Calculated properties

1. Pd2HfSb (space group P4/mmm): DFT (r2SCAN) DOS at E$_F$ 0.30 per eV per atom
2. ordered BaGe$_{1.5}$Si$_{0.5}$ (space group Fmmm, No. 69): DFT (r2SCAN) DOS at E$_F$ 0.37 per eV per atom